{"formula": "Ga2PdLu", "sg": "Cmcm, No. 63", "xc": "the Boltzmann equation for a metal (r2SCAN, scaled by Ziman's formula, with PBEsol's spin-orbit correction)", "r2SCAN Ziman electron-phonon resistivity at 77 K, SOC-corrected where applicable [μΩ-cm]": 3.87}
{"formula": "Cd5Te4S", "sg": "R3m", "xc": "r2SCAN and r2SCAN+rVV10", "remark": "signs depend on the cell's orientation", "electronic contribution to the Pockels coefficient r33 [pm/V]": 6.34, "electronic contribution to the Pockels coefficient r22 [pm/V]": -2.92, "electronic contribution to the Pockels coefficient r13 [pm/V]": -1.01, "electronic contribution to the Pockels coefficient r51 [pm/V]": -1.00}
{"formula": "MgI2 (0001) [P-3m1] grown on Se (10-10) [P3121]", "xc": "r2SCAN+rVV10", "work of separation per unit area [J/m^2]": 0.173, "shortest nearest-neighbour distance across the interface [Å]": 3.70, "interface dipole barrier [eV]": -0.129}
{"formula": "PdSe2O6(001) surface", "sg": "P21/c, No. 14", "case": "outermost layer O, subsurface Se, from the bulk band edges", "xc": "DFT-r2SCAN", "surface ionization energy [eV]": 7.11}
{"formula": "PdCaAsO6", "sg": "P312, No. 149", "xc": "DFT-r2SCAN", "Bader partial charge averaged over Ca sites [e]": 1.68, "Bader partial charge averaged over Pd sites [e]": 1.61, "Bader partial charge averaged over As sites [e]": 2.87, "Bader partial charge averaged over O sites [e]": -1.03}
{"formula": "WSi2 (101) [I4/mmm] grown on CrN (100) [Fm-3m]", "xc": "r2SCAN+rVV10", "remark": "this method failed a lab check: work of separation", "work of separation per unit area [J/m^2]": 2.17}
{"formula": "rutile HfO2", "sg": "P42/mnm", "expt.": "HfO2 (phase not stated): linear thermal expansion coefficient = 6.5 10⁻⁶/K (298 to 573 K, typical insulator ceramic)", "xc": "r2SCAN, quasi-harmonic to first order", "average linear CTE at room temperature (r2SCAN) [ppm/°C]": 2.8, "average linear thermal expansion coefficient from 300 to 1000 K calculated with r2SCAN [ppm/°C]": 3.8, "r2SCAN-calculated mean Grüneisen constant at room temperature": 0.72, "thermal pressure coefficient αK_T at room temperature calculated with r²SCAN [MPa/K]": 1.84}
{"formula": "Ti4Co3Cu", "sg": "Pmmm", "case": "+3% shear strain between [100] and [010]", "xc": "DFT-PBEsol", "net magnetic moment μ [μ_B/atom]": 0.09}
{"formula": "rock-salt CaS", "sg": "Fm-3m", "case": "at 600 K", "xc": "DFT-r2SCAN", "median mean free path of heat carriers [nm]": 18, "median group velocity of heat-carrying phonons [km s⁻¹]": 3.5, "κ-weighted median phonon relaxation time [ps]": 4.8}
{"formula": "Ir3RhSr2Ge4", "sg": "P-4m2, No. 115", "xc": "DFT-r2SCAN", "density of states at the Fermi energy [per eV per atom]": 0.44}
{"formula": "C19H12ClN5O2S", "sg": "P-1", "xc": "r2SCAN+rVV10", "V_zz at the S nucleus [×10²¹ V/m²]": 15.8, "S-site field-gradient asymmetry parameter": 0.61, "S quadrupolar coupling magnitude [MHz]": 26.5, "highest nuclear quadrupole resonance frequency of sulfur [MHz]": 14.1, "V_zz at the Cl nucleus [×10²¹ V/m²]": 34.8, "Cl-site field-gradient asymmetry parameter": 0.08}
{"formula": "Be13Zr", "sg": "Fm-3c, No. 226", "xc": "DFT-r2SCAN", "Im ε_inter at ħω = 3 eV": 16, "Im ε_inter at ħω = 5 eV": 11}
{"formula": "AcCsF4", "sg": "P4/mmm, No. 123", "xc": "DFT-r2SCAN", "V_zz at the Cs nucleus [×10²¹ V/m²]": -16.3, "Cs-site field-gradient asymmetry parameter": 0.00, "Cs quadrupolar coupling magnitude [MHz]": 1.35, "highest nuclear quadrupole resonance frequency of cesium [MHz]": 0.289, "V_zz at the Ac nucleus [×10²¹ V/m²]": 17.3, "Ac-site field-gradient asymmetry parameter": 0.00}
{"formula": "Mg2HfFeRh4", "sg": "P4/mmm", "xc": "DFT-r2SCAN", "ρλ product along the least favorable axis [×10⁻¹⁶ Ω m²]": 30.1, "transport spin polarisation [%]": 39}
{"formula": "C26H18Br2Cl2CuN4O6S2", "sg": "P-1", "xc": "r2SCAN+rVV10 shifted to the HSE06 gap", "real part of the refractive index at 589 nm with the electric field 33° off the a axis": 1.58, "principal refractive index at 589 nm (50° from b)": 1.99, "principal index of refraction at λ = 589 nm with vibration direction 22° from c": 2.08}
{"formula": "spinel MgY2Te4", "xc": "r2SCAN+rVV10", "C11 [GPa]": 57.5, "C12 [GPa]": 38.4, "C44 [GPa]": 19.2}